GGA-PBE predicts that Be2LaN2Cl (P-6m2) has a volume of the unit cell (Z = 1) of 77.61 Å³.

r²SCAN gives NaNCO (R3m, #160) a volume of the conventional unit cell (hexagonal axes, 12 atoms) of 165.5 Å³.

GGA-PBEsol predicts that AgNaF₂ (C2/m, #12) has a cell volume (Z = 2) of 120.5 Å³ and a volume per atom of 15.06 Å³.

PET-OMat-S (machine-learned potential) gives Pd₄GeSi₃ (Pm, #6) a unit-cell volume of 123.7 Å³ and a number of formula units Z of 1.

r²SCAN+rVV10 gives Zn₂SeS (P-42c, #112) a conventional cell volume of 333.3 Å³ and a number of atoms in the cell of 16.

GGA-PBEsol predicts that AlScY₂N₄ (I-4m2, #119) has a volume of the unit cell (16 atoms) of 196.3 Å³.

PET-OMat-S (machine-learned potential) gives Pb₅SSe₂Te₂ (I4mm, #107) a unit-cell volume of 641.4 Å³, a number of atoms in the cell of 20 and a volume per atom of 32.07 Å³.

GFN1-xTB (tight binding) gives SiGe (P-3m1) a unit cell volume of 92.20 Å³ and a number of formula units Z of 2.

LDA gives Sn2SSe (Pmn21) a unit-cell volume of 194.5 Å³, a number of atoms in the cell of 8 and a volume per atom of 24.31 Å³.

r²SCAN+rVV10 predicts that BaY₃O₂F₉ (P-6m2, #187) has a volume of the unit cell of 234.3 Å³ and a number of atoms in the cell of 15.

r²SCAN predicts that RhNbSb (F-43m, #216) has a cell volume V (12 atoms) of 237.3 Å³ and a volume per atom of 19.77 Å³.

optB86b-vdW predicts that Na4Ba2Pb2Te3 (R-3m) has a conventional cell volume (hexagonal axes, 33 atoms) of 1157 Å³.

GGA-PBEsol gives Sn₃TiC₄ (P3m1, #156) a unit cell volume of 121.2 Å³ and a number of formula units Z of 1.

GGA-PBEsol predicts that GaIn₅P₄Sb₂ (Pmm2, #25) has a unit cell volume (12 atoms) of 327.1 Å³.

LDA predicts that rock-salt gallium(III) phosphide has a cell volume of 130.8 Å³ and a number of atoms in the cell of 8.

GGA-PBEsol gives Ni₃ZnS₄ (P-43m, #215) a unit cell volume of 126.1 Å³ and a number of atoms in the cell of 8.

r²SCAN predicts that KNaGdNbO5 (P4/nmm) has a unit cell volume (Z = 2) of 262.8 Å³.

r²SCAN+rVV10 predicts that GaRbBr₃ (R-3, #148) has a volume of the conventional unit cell (hexagonal axes) of 1116 Å³, a number of formula units Z of 6 and a volume per atom of 37.21 Å³.

r²SCAN predicts that Ga₅Zn₁₂Y₂ (R-3m, #166) has a cell volume (hexagonal axes) of 930.2 Å³, a number of atoms in the cell of 57 and a volume per atom of 16.32 Å³.

r²SCAN+D4 predicts that silicon diselenide (P2₁/c, #14) has a volume of the unit cell (24 atoms) of 658.8 Å³ and a volume per atom of 27.45 Å³.

HSE06+D3 predicts that MoTe2 (P63/mmc) has a unit-cell volume (Z = 2) of 141.3 Å³ and a volume per atom of 23.55 Å³.

GGA-PBE predicts that brookite titania (Pbca, #61) has a volume of the conventional unit cell (24 atoms) of 263.9 Å³ and a volume per atom of 11.00 Å³.

r²SCAN gives Cu₂Pt₄Fe₃ (C2/m, #12) a unit cell volume of 245.0 Å³ and a number of formula units Z of 2.

HISS gives Zn2SnSiAs4 (I-42m) a unit cell volume of 367.8 Å³, a number of formula units Z of 2 and a volume per atom of 22.99 Å³.